- Cs₃GdSb₂O₆ (No. 164): r²SCAN Gd magnetic moment 6.87 Bohr magnetons
- LaSn₃Se₆ (No. 11): HSE06 calculated E_g 0.0 eV
- BaCo₂V₂O₈ (No. 142), at 600 K: r²SCAN+U phonon frequency at 50% of cumulative κ_lat (grain size 100 nm) 55 cm^-1, phonon frequency at 90% of cumulative κ_lat (grain size 100 nm) 264 cm^-1
- HfIn₂, (001)-cut slab, about 13 Å thick, with Ga for the outermost In: rev-vdW-DF2 E_vac − E_F 4.1 eV
- Y₄Zr₃O₁₂ (No. 2), at 600 K: r²SCAN κ_L 3.4 W/(m·K), isotopically pure lattice thermal conductivity 3.4 W/(m·K), lattice thermal conductivity of a polycrystal with 100 nm grains 2.8 W/(m·K), lattice thermal diffusivity (D_lat) 1.2 mm²/s, C_V per unit volume 2.92 MJ/(m³ K), heat-capacity-weighted relative anharmonic linewidth (% of phonon frequency) 4.6
- ZnInSnS₄ (No. 74): r²SCAN intraband plasma frequency 2.54 eV, rms Fermi velocity ⟨v_F²⟩^(1/2) 4.42 ×10⁵ m/s, bulk resistivity × electron mean free path 34.6 ×10⁻¹⁶ Ω m², minimum plasma frequency 2.22 eV, ħω_p (max) 2.96 eV, ρ × λ (best axis) 26.6 ×10⁻¹⁶ Ω m²
- Li₂YMn₂Zr₂N₆H (No. 8): HSE06 calculated minimum direct band gap 2.62 eV
- SrZnF4 (Cmc21): r²SCAN shifted to the HSE06 gap direct absorption edge (α = 1 μm⁻¹) 8.33 eV, calculated onset energy in excess of the band gap E_g 1.45 eV, direct absorption edge (α = 10 μm⁻¹) 8.68 eV, direct absorption coefficient at 589 nm 0.00 per μm, ideal solar cell efficiency for a 0.5 μm thick absorber with direct absorption only 0.0 %